Computed values

We ran r2SCAN on Sr2Mg4InGe3 (P-4m2) and found that its mean Bader basin volume (Sr) is 21.3 Å³, its mean Bader basin volume (Mg) is 7.7 Å³, its mean Bader basin volume (In) is 37.7 Å³ and its mean Bader basin volume (Ge) is 44.0 Å³.

We ran r2SCAN+rVV10 on Ba1 F8 O2 V2 (P-1, triclinic) and found that its mean Bader basin volume (Ba) is 22.7 Å³, its mean Bader basin volume (V) is 6.3 Å³, its mean Bader basin volume (O) is 14.8 Å³ and its mean Bader basin volume (F) is 13.1 Å³.

We ran r2SCAN on Cu4 Zr3 (I4/mmm, tetragonal) and found that its mean Bader basin volume (Zr) is 16.4 Å³ and its mean Bader basin volume (Cu) is 16.1 Å³.

When La2 Mg1 Rh4 Si3 (P-4m2, tetragonal) is calculated with r2SCAN, the mean Bader basin volume (La) is 20.4 Å³, the mean Bader basin volume (Mg) is 5.7 Å³, the mean Bader basin volume (Rh) is 21.9 Å³ and the mean Bader basin volume (Si) is 15.4 Å³.

We ran r2SCAN+U on Ca1 O7 P2 V1 (P-1, triclinic) and found that its mean Bader basin volume (Ca) is 12.2 Å³, its mean Bader basin volume (V) is 10.6 Å³, its mean Bader basin volume (P) is 2.8 Å³ and its mean Bader basin volume (O) is 14.3 Å³.

We ran r2SCAN on Ca3 In1 Ni3 (Cmcm, orthorhombic) and found that its mean Bader basin volume (Ca) is 15.1 Å³, its mean Bader basin volume (Ni) is 24.6 Å³ and its mean Bader basin volume (In) is 28.4 Å³.

When C15H11NO2 (P-1) is calculated with r2SCAN+rVV10, the mean Bader basin volume (C) is 10.0 Å³, the mean Bader basin volume (H) is 6.5 Å³, the mean Bader basin volume (O) is 18.3 Å³ and the mean Bader basin volume (N) is 11.0 Å³.

When Ge1 Pt1 Sm1 (Pnma, orthorhombic) is calculated with r2SCAN, the mean Bader basin volume (Sm) is 17.6 Å³, the mean Bader basin volume (Pt) is 24.6 Å³ and the mean Bader basin volume (Ge) is 18.2 Å³.

When Ba2Po3 (P-1) is calculated with r2SCAN+rVV10, the mean Bader basin volume (Ba) is 30.5 Å³ and the mean Bader basin volume (Po) is 52.3 Å³.

We ran r2SCAN on Sc2Mg2Ag2AuZn (P-4m2) and found that its mean Bader basin volume (Sc) is 11.7 Å³, its mean Bader basin volume (Mg) is 6.2 Å³, its mean Bader basin volume (Ag) is 27.4 Å³, its mean Bader basin volume (Au) is 30.9 Å³ and its mean Bader basin volume (Zn) is 25.7 Å³.

We ran r2SCAN on Ca6N3Se (P21/m) and found that its mean Bader basin volume (Ca) is 14.7 Å³, its mean Bader basin volume (N) is 22.5 Å³ and its mean Bader basin volume (Se) is 39.0 Å³.

We ran r2SCAN on LiTlP2O7 (P21) and found that its mean Bader basin volume (Li) is 3.4 Å³, its mean Bader basin volume (Tl) is 15.3 Å³, its mean Bader basin volume (P) is 2.8 Å³ and its mean Bader basin volume (O) is 16.5 Å³.

When Ni4 Pt3 (Immm, orthorhombic) is calculated with r2SCAN, the mean Bader basin volume (Ni) is 10.1 Å³ and the mean Bader basin volume (Pt) is 16.4 Å³.

We ran r2SCAN+U+rVV10 on Cl8 Fe2 Tl1 (C2/m, monoclinic) and found that its mean Bader basin volume (Tl) is 22.8 Å³, its mean Bader basin volume (Fe) is 11.3 Å³ and its mean Bader basin volume (Cl) is 32.1 Å³.

We ran r2SCAN on In2 Sb1 Ti5 (I4/mmm, tetragonal) and found that its mean Bader basin volume (Ti) is 14.0 Å³, its mean Bader basin volume (In) is 24.1 Å³ and its mean Bader basin volume (Sb) is 28.2 Å³.

We ran r2SCAN on Co8 Cu1 Sc3 (R3m, rhombohedral) and found that its mean Bader basin volume (Sc) is 10.4 Å³, its mean Bader basin volume (Co) is 14.1 Å³ and its mean Bader basin volume (Cu) is 14.2 Å³.

When Mo1 Rh1 W1 (I4mm, tetragonal) is calculated with r2SCAN, the mean Bader basin volume (W) is 15.4 Å³, the mean Bader basin volume (Mo) is 14.5 Å³ and the mean Bader basin volume (Rh) is 15.3 Å³.

When La5B2O2N4 (C2/m) is calculated with r2SCAN, the mean Bader basin volume (La) is 20.0 Å³, the mean Bader basin volume (B) is 5.7 Å³, the mean Bader basin volume (O) is 14.7 Å³ and the mean Bader basin volume (N) is 14.3 Å³.

We ran r2SCAN on Be8 Na6 O11 (P-1, triclinic) and found that its mean Bader basin volume (Na) is 8.7 Å³, its mean Bader basin volume (Be) is 1.5 Å³ and its mean Bader basin volume (O) is 17.5 Å³.

We ran r2SCAN on clinosafflorite (cobalt diarsenide) and found that its mean Bader basin volume (Co) is 11.0 Å³ and its mean Bader basin volume (As) is 17.5 Å³.

We ran r2SCAN+rVV10 on Cu1 K1 Rb4 Sb2 (R-3m, rhombohedral) and found that its mean Bader basin volume (Rb) is 31.8 Å³, its mean Bader basin volume (K) is 26.6 Å³, its mean Bader basin volume (Cu) is 27.3 Å³ and its mean Bader basin volume (Sb) is 63.0 Å³.

When LiBr·H2O (Cmcm, orthorhombic) is calculated with r2SCAN, the mean Bader basin volume (Li) is 3.6 Å³, the mean Bader basin volume (O) is 17.6 Å³, the mean Bader basin volume (H) is 2.3 Å³ and the mean Bader basin volume (Br) is 37.6 Å³.

When Ge4 Pt1 Rh1 (C2/c, monoclinic) is calculated with r2SCAN, the mean Bader basin volume (Rh) is 18.4 Å³, the mean Bader basin volume (Pt) is 21.6 Å³ and the mean Bader basin volume (Ge) is 16.7 Å³.

We ran r2SCAN+rVV10 on C10H13IO5S (P-1) and found that its mean Bader basin volume (C) is 10.1 Å³, its mean Bader basin volume (H) is 6.1 Å³, its mean Bader basin volume (O) is 16.8 Å³, its mean Bader basin volume (S) is 16.5 Å³ and its mean Bader basin volume (I) is 17.8 Å³.

When Ti2AgN (Pmmn) is calculated with r2SCAN, the mean Bader basin volume (Ti) is 10.6 Å³, the mean Bader basin volume (Ag) is 21.1 Å³ and the mean Bader basin volume (N) is 11.3 Å³.

We ran r2SCAN+rVV10 on Ge3 P1 Se3 Y8 (R-3m, rhombohedral) and found that its mean Bader basin volume (Y) is 18.5 Å³, its mean Bader basin volume (Ge) is 35.1 Å³, its mean Bader basin volume (P) is 31.2 Å³ and its mean Bader basin volume (Se) is 33.0 Å³.

We ran r2SCAN on F1 Gd1 O3 Te1 (P21/m, monoclinic) and found that its mean Bader basin volume (Gd) is 14.5 Å³, its mean Bader basin volume (Te) is 24.6 Å³, its mean Bader basin volume (O) is 17.4 Å³ and its mean Bader basin volume (F) is 18.7 Å³.

We ran r2SCAN on Co8 Zn1 Zr3 (R3m, rhombohedral) and found that its mean Bader basin volume (Zr) is 13.4 Å³, its mean Bader basin volume (Co) is 13.4 Å³ and its mean Bader basin volume (Zn) is 13.7 Å³.

When Cu1 F6 Fr1 Mn1 (P-1, triclinic) is calculated with r2SCAN+U, the mean Bader basin volume (Fr) is 40.7 Å³, the mean Bader basin volume (Cu) is 8.8 Å³, the mean Bader basin volume (Mn) is 7.6 Å³ and the mean Bader basin volume (F) is 14.3 Å³.

We ran r2SCAN on CeAcB12 (P4/mmm) and found that its mean Bader basin volume (Ce) is 19.4 Å³, its mean Bader basin volume (Ac) is 21.4 Å³ and its mean Bader basin volume (B) is 8.7 Å³.

We ran r2SCAN on Au1 O1 Sc2 Ti1 (P4/mmm, tetragonal) and found that its mean Bader basin volume (Sc) is 10.8 Å³, its mean Bader basin volume (Ti) is 12.0 Å³, its mean Bader basin volume (Au) is 33.8 Å³ and its mean Bader basin volume (O) is 10.9 Å³.

We ran r2SCAN on Cr1 Nb3 S6 (P6322, hexagonal) and found that its mean Bader basin volume (Cr) is 9.9 Å³, its mean Bader basin volume (Nb) is 13.2 Å³ and its mean Bader basin volume (S) is 21.2 Å³.